{"formula": "LaAg2GaS4", "sg": "I-4", "xc": "HSE12s", "lowest optical phonon at the zone centre (negative if imaginary) [cm⁻¹]": 35.49}
{"formula": "Pa3SiN6", "sg": "Cmc21", "xc": "HSE06", "calculated least direct gap [eV]": 0.76}
{"formula": "La2MgCo", "sg": "P4/mmm", "xc": "r2SCAN", "field gradient Vzz (La) [×10²¹ V/m²]": -2.24, "field gradient's asymmetry (La)": 0.00, "quadrupole coupling size (La) [MHz]": 11.2, "highest NQR line (La) [MHz]": 2.40, "field gradient Vzz (Mg) [×10²¹ V/m²]": -0.38, "field gradient's asymmetry (Mg)": 0.00}
{"formula": "Hf2Fe3Co", "sg": "P63/mmc", "xc": "r2SCAN", "shear modulus [GPa]": 81, "Young's modulus [GPa]": 207}
{"formula": "27H-SiC", "sg": "P3m1", "case": "-0.5% uniaxial strain along [11-20]", "xc": "DD-RSH-CAM", "calculated smallest direct gap [eV]": 4.264, "experiment": "unstrained SiC (3C, F-43m): smallest direct gap = 6.0 eV (298 K)"}
{"formula": "Rb3TaPo2S2", "sg": "Fmm2", "xc": "r2SCAN+rVV10 shifted to the HSE06 gap", "calculated onset above band gap [eV]": 0.02, "onset of direct absorption at 10 per μm [eV]": 2.98, "direct absorption at 589 nm [per μm]": 0.00, "efficiency of an ideal solar cell 0.5 μm thick by direct absorption [%]": 17.7}
{"formula": "Ti2V2Ru", "sg": "R-3m", "xc": "PBEsol", "lowest optical phonon at the zone centre (negative if imaginary) [cm⁻¹]": 184.3}
{"formula": "HfCuGa2", "sg": "P4/mmm", "xc": "r2SCAN", "mean Bader charge (Hf) [e]": 1.39, "mean Bader charge (Cu) [e]": -0.48, "mean Bader charge (Ga) [e]": -0.46}
{"formula": "LiPtAsO5", "sg": "C2/c", "xc": "HSE06", "calculated band gap [eV]": 4.00}
{"formula": "InSiS3", "sg": "P-31m", "case": "at 300 K", "xc": "r2SCAN+rVV10", "lattice thermal conductivity (a) [W/(m K)]": 6.9, "lattice thermal conductivity (b) [W/(m K)]": 6.9, "lattice thermal conductivity (c) [W/(m K)]": 2.1}
{"formula": "Lu2Te4O11", "sg": "C2/c", "xc": "r2SCAN shifted to the HSE06 gap", "refractive index at 589 nm (at 46° from c)": 2.03, "refractive index at 589 nm (along b)": 2.18, "refractive index at 589 nm (at 30° from a)": 2.29}
{"formula": "YbMnGe", "sg": "P-62m", "xc": "r2SCAN", "states at the Fermi level per eV per atom of its element (Yb 5d)": 0.18, "states at the Fermi level per eV per atom of its element (Yb 4f)": 2.56, "states at the Fermi level per eV per atom of its element (Mn 3d)": 0.24, "states at the Fermi level per eV per atom of its element (Ge 4s)": 0.004, "states at the Fermi level per eV per atom of its element (Ge 4p)": 0.14}
{"formula": "C2H10AlN", "sg": "P21/c", "xc": "r2SCAN+rVV10 shifted to the HSE06 gap", "refractive index at 589 nm (along b)": 1.58, "refractive index at 589 nm (nearly perpendicular to the ab plane)": 1.60, "refractive index at 589 nm (at 6° from a)": 1.62}
{"formula": "MoGe", "sg": "P213", "xc": "r2SCAN", "remark": "metallic, and in good metals electrons carry most of the heat", "electronic thermal conductivity by Wiedemann Franz at 300 K (PBEsol) [W/(m K)]": 9.3, "bulk over shear modulus": 1.75, "longitudinal sound speed [km/s]": 6.23, "transverse sound speed [km/s]": 3.55, "mean sound speed [km/s]": 3.95, "Debye temperature [K]": 473, "minimum lattice thermal conductivity [W/(m K)]": 1.2}
{"formula": "Sr2AlVO6", "sg": "Fm-3m", "xc": "r2SCAN", "formation energy [eV/atom]": -3.12}
{"formula": "Rh2AgIn3", "sg": "P4/mmm", "xc": "PBEsol+DMFT", "calculated band gap [eV]": 0.00}
{"formula": "AgHg2InTe4", "sg": "I-42m", "case": "(102) surface plane", "xc": "r2SCAN+rVV10", "surface energy [J/m2]": 0.34}
{"formula": "KLiSe", "sg": "P4/nmm", "xc": "r2SCAN", "mean phonon frequency (K) [cm-1]": 115, "mean phonon frequency (Li) [cm-1]": 307, "mean phonon frequency (Se) [cm-1]": 109}
{"formula": "colquiriite-type LiSrAlF6", "xc": "PBE", "formation energy [eV/atom]": -3.58}
{"formula": "Pt4Ag3", "sg": "I4/mmm", "xc": "r2SCAN", "density of states within about 0.2 eV of the Fermi level [states/eV per atom]": 0.906}
{"formula": "MnCoSn4", "case": "(100) film, about 10 Å thick, with In for the outermost Sn", "xc": "HSE06", "density of states within about 0.2 eV of the Fermi level [states/eV per atom]": 0.376, "spin polarisation near the Fermi level [%]": -1.20, "largest spin moment on one atom [μB]": 4.195}
{"formula": "La5Rh2Ge5", "sg": "C2/m", "xc": "r2SCAN", "resistivity times mean free path along worst axis [×10⁻¹⁶ Ω m²]": 56.2}
{"formula": "Mg3WIr4", "sg": "P4/mmm", "xc": "r2SCAN", "mean Bader charge (Mg) [e]": 1.63, "mean Bader charge (W) [e]": 1.19, "mean Bader charge (Ir) [e]": -1.52}
{"formula": "Al6Ge5", "sg": "R-3c", "case": "Zn at the Ge position (Zn_Ge) (4-fold site), 1 in 30", "xc": "r2SCAN", "lattice constant a [Å]": 11.48, "lattice constant c [Å]": 11.62, "mean distance from the doped site to its 4 nearest neighbours [Å]": 2.553, "change in volume per atom [%]": -0.001}